First-principles data

DFT (PBEsol) run on TiNbSi4 (Amm2, orthorhombic) finished: unit-cell volume = 171.1 Å³, number of formula units Z = 2, volume per atom = 14.26 Å³
r2SCAN meta-GGA run on Sc2Ni2In (P4/mbm, tetragonal) finished: unit-cell volume (Z = 2) = 169.5 Å³
r2SCAN+rVV10 run on Bi2S3 (R-3m) finished: unit-cell volume (hexagonal axes) = 392.4 Å³, number of formula units Z = 3
r2SCAN meta-GGA run on NiNb2N4 (P-1, triclinic) finished: unit-cell volume = 503.6 Å³, number of formula units Z = 6
DFT (PBEsol) run on NiTe2 (Pnnm, orthorhombic) finished: unit-cell volume = 131.4 Å³, number of formula units Z = 2
r2SCAN meta-GGA run on xonotlite (Ca6Si6O17(OH)2) (P-1, triclinic) finished: unit-cell volume = 440.9 Å³, number of atoms in the cell = 33
r2SCAN+D3(BJ)+SOC run on LuTaS4 (P2/m, monoclinic) finished: unit-cell volume = 132.7 Å³, number of formula units Z = 1
r2SCAN+D3(BJ) run on Pd5Se (C2/m, monoclinic) finished: unit-cell volume (12 atoms) = 181.0 Å³
r2SCAN+D3(BJ) run on C6H5FN2 (P-1, triclinic) finished: unit-cell volume (Z = 2) = 280.1 Å³
BEEF-vdW run on CaZrAs2O8 (C2/m, monoclinic) finished: unit-cell volume = 358.1 Å³, number of atoms in the cell = 24
HSE06 hybrid DFT run on Ag2HgGeSTe3 (Cm, monoclinic) finished: unit-cell volume (Z = 2) = 483.9 Å³
DFT (PBEsol) run on ZrWTiN2 (Cc, monoclinic) finished: unit-cell volume (Z = 4) = 238.7 Å³
DFT (PBE) run on ScLuGa2O6 (P-3m1, trigonal) finished: unit-cell volume = 117.6 Å³, number of atoms in the cell = 10
r2SCAN meta-GGA run on CdCuZn2Se4 (I-42m, tetragonal) finished: unit-cell volume = 376.0 Å³, number of formula units Z = 2, volume per atom = 23.50 Å³
DFT (PBE) run on Sc3AlO6 (R3, rhombohedral) finished: unit-cell volume (hexagonal axes, Z = 3) = 332.1 Å³
PET-OMAD-S (machine-learned potential) run on Zr3N2O3 (Cmcm, orthorhombic) finished: unit-cell volume = 450.8 Å³, number of atoms in the cell = 32
r2SCAN+D3(BJ) run on C8H4Cl2N2 (C2/c, monoclinic) finished: unit-cell volume (64 atoms) = 765.2 Å³
WC run on MgZnS2 (R3m, rhombohedral) finished: unit-cell volume (hexagonal axes) = 250.1 Å³, number of formula units Z = 3, volume per atom = 20.84 Å³
r2SCAN meta-GGA run on SrMnN2 (R-3m, rhombohedral) finished: unit-cell volume (hexagonal axes, Z = 3) = 144.7 Å³
r2SCAN meta-GGA run on PbNiF6 (R-3) finished: unit-cell volume (hexagonal axes) = 320.4 Å³, number of atoms in the cell = 24
DFT (PBE) run on WS3 (Pm-3m, cubic) finished: unit-cell volume (Z = 1) = 101.8 Å³
DFT (PBE) run on VNb2N3 (P-6m2) finished: unit-cell volume = 61.74 Å³, number of formula units Z = 1
r2SCAN meta-GGA run on Li3Pd4Be16Al (P-43m) finished: unit-cell volume = 230.2 Å³, number of atoms in the cell = 24, volume per atom = 9.590 Å³
r2SCAN meta-GGA run on V2WP3 (Pmc21, orthorhombic) finished: unit-cell volume = 164.6 Å³, number of atoms in the cell = 12
optPBE-vdW run on SrAu2Si2 (I4/mmm, tetragonal) finished: unit-cell volume = 205.7 Å³, number of atoms in the cell = 10, volume per atom = 20.57 Å³
PET-OMAD-S (machine-learned potential) run on InBN2 (P-6m2, hexagonal) finished: unit-cell volume = 45.92 Å³, number of formula units Z = 1
r2SCAN meta-GGA run on Hf5Pb (Cmmm) finished: unit-cell volume (12 atoms) = 268.7 Å³
r2SCAN+rVV10 run on Er2RhSi2B (Fddd, orthorhombic) finished: unit-cell volume = 1627 Å³, number of atoms in the cell = 96, volume per atom = 16.95 Å³
r2SCAN+U run on HgUBr6 (P-1, triclinic) finished: unit-cell volume = 272.1 Å³, number of atoms in the cell = 8
DFT (PBEsol) run on Mn3Ge (Pm-3m, cubic) finished: unit-cell volume (4 atoms) = 46.70 Å³
DFT (PBEsol) run on Ag3Co4Si4 (I-43m) finished: unit-cell volume = 313.4 Å³, number of formula units Z = 2, volume per atom = 14.24 Å³
r2SCAN+rVV10 run on SrLa5Te8 (I-4, tetragonal) finished: unit-cell volume = 912.5 Å³, number of formula units Z = 2